DFT results

Ba2Ca2BiAsO (I4mm), holes by HSE06 with spin–orbit coupling -> Seebeck coefficient α for a doping density of 1e+18/cm³ at 600 K 359 μV/K, Seebeck coefficient α for a doping density of 1e+19/cm³ at 600 K 269 μV/K, Seebeck coefficient α for a doping density of 1e+20/cm³ at 600 K 99 μV/K
Nd2Ni5Rh5 (Pmmm) by r2SCAN -> E$_f$ -0.3 eV/atom
Ni$_{14}$GaP (P4/mmm, #123) by r2SCAN -> μ_Ga -0.03 μ_B
Cr$_2$Se$_3$S (P3m1, #156) by r2SCAN+rVV10 (remark: may be too low, without LO-TO splitting) -> frequency of the highest phonon mode 401 1/cm
LaZrSb$_2$ (R$\bar{3}$m, #166) by r2SCAN+rVV10 -> E$_f$ -1.1 eV/atom
Tl2CeCu2S4 (C2/m) by HSE06, with r2SCAN's spin-orbit correction -> computed photodiode band gap 1.36 eV
Co2Al2Si (P-3m1), -1% uniaxial strain along [0001] by MACE-MPA-0 (machine-learned potential) -> frequency of the lowest Γ-point optical mode (negative values denote imaginary frequencies) 199.8 1/cm
RhRuF$_6$ (R$\bar{3}$, #148), temp. 300 K by r2SCAN -> wavenumber below which vibrational modes carry 50% of the heat current 78 1/cm, wavenumber below which vibrational modes carry 90% of the heat current 161 1/cm
NiPS$_3$ (nickel hexathiohypodiphosphate) (R$\bar{3}$, #148) by r2SCAN+rVV10 -> E$_{exf}$ 17.9 meV/Å^2, exfoliation energy 52 meV atom⁻¹, exfoliation energy E$_{exf}$ referenced to a more stable stacking sequence 18.3 meV/Å^2, ionisation energy I of the free-standing layer 6.28 eV
WMo3S6Te2 (P3m1), +1.2% biaxial strain in the (0001) plane by r2SCAN+rVV10 -> frequency of the lowest Γ-point optical mode (negative values denote imaginary frequencies) 17.50 1/cm
AuSn4 (I41/a) by r2SCAN (remark: elastically unstable) -> second-order elastic constant C$_{16}$ -6.8 GPa
CaTeO$_4$ (calcium tellurate) (Pbcn, #60) by r2SCAN -> E$_f$ -2.0 eV/atom
MgZrSn (Pnma, #62) by r2SCAN -> computed E$_g$^SOC 0.00 eV
ZnWN$_2$ (P6$_3$mc, #186) by r2SCAN -> first-neighbor distance r(Zn–N) 1.88 Å, first-neighbor distance r(W–N) 2.08 Å
beta-NaFeO2-type magnesium tin nitride, negative charge carriers (e⁻) by HSE06 with spin–orbit coupling -> peak τ-scaled power factor σS²/τ at 300 K 1.8 ×10¹⁰ W/(m K² s), peak τ-scaled power factor σS²/τ at 600 K 5.0 ×10¹⁰ W/(m K² s), peak τ-scaled power factor σS²/τ at 900 K 9.0 ×10¹⁰ W/(m K² s)
K$_2$SnAs$_2$S$_6$ (P$\bar{3}$, #147) by r2SCAN with spin–orbit coupling -> Seebeck coefficient α at 900 K without doping -495 μV/K
RaPdF$_4$ (Cmc2$_1$, #36) by r2SCAN -> magnetic moment per atom 0.0 μ_B/atom
Mn$_2$PaF$_{11}$ (C2/c, #15) by r2SCAN+U -> average Bader volume per Mn atom 7.8 Å^3, average Bader volume per Pa atom 14.6 Å^3, average Bader volume per F atom 13.8 Å^3
K$_2$PdCl$_6$(111) [Fm$\bar{3}$m]/InS(101) [Pnnm] by r2SCAN+rVV10 -> work per unit area to separate the interface into two free surfaces 0.375 J/m2, shortest distance across the interface 2.70 Å, dipole-induced potential shift at the interface 0.302 eV
Cu3Ir4O12 (Im-3) by r2SCAN+U -> magnetisation μ$_{0M}$ 0.47 T, P(E$_F$) 27 %
BaAsSe$_2$ (C2, #5), negative charge carriers (e⁻) by r2SCAN with spin–orbit coupling -> Seebeck coefficient α for a doping density of 1e+18/cm³ at 900 K -620 μV/K, Seebeck coefficient α for a doping density of 1e+19/cm³ at 900 K -423 μV/K, Seebeck coefficient α for a doping density of 1e+20/cm³ at 900 K -234 μV/K, Seebeck coefficient α for a doping density of 1e+21/cm³ at 900 K -84 μV/K
Ca$_2$MnAs$_2$ (Cmc2$_1$, #36) by r2SCAN -> u$_{rms}$(Ca) along a at 298 K 0.099 Å, r.m.s. amplitude of vibration of calcium parallel to the b axis at 298 K 0.108 Å, rms thermal displacement of Ca atoms parallel to c at 298 K 0.111 Å, u$_{rms}$(Mn) along a at 298 K 0.090 Å, r.m.s. amplitude of vibration of manganese parallel to the b axis at 298 K 0.099 Å, rms thermal displacement of Mn atoms parallel to c at 298 K 0.104 Å
TaIr$_3$In$_2$ (P4/mmm, #123) by r2SCAN -> first-neighbor distance r(Ta–Ir) 2.75 Å, first-neighbor distance r(Ir–In) 2.80 Å
chalcopyrite NaPN2 (I-42d) by phonons at Γ and the response to a field (r2SCAN) -> zero-frequency dielectric constant ε(0) given to AMSET 9.3, effective polar-mode energy E$_{po}$ 67 meV